{"formula": "DyIrSi₃", "sg": "I4mm", "case": "hole transport", "xc": "HSE06", "Seebeck coefficient (1e+18 cm⁻³ doping, 300 K) [uV/K]": 2, "Seebeck coefficient (1e+19 cm⁻³ doping, 300 K) [uV/K]": 2, "Seebeck coefficient (1e+20 cm⁻³ doping, 300 K) [uV/K]": 2, "Seebeck coefficient (1e+21 cm⁻³ doping, 300 K) [uV/K]": 2}
{"formula": "NbPtGa", "sg": "F4̄3m", "case": "hole transport", "xc": "HSE06 + spin-orbit coupling", "Seebeck coefficient (1e+18 cm⁻³ doping, 300 K) [uV/K]": 422, "Seebeck coefficient (1e+19 cm⁻³ doping, 300 K) [uV/K]": 236, "Seebeck coefficient (1e+20 cm⁻³ doping, 300 K) [uV/K]": 123, "Seebeck coefficient (1e+21 cm⁻³ doping, 300 K) [uV/K]": 55}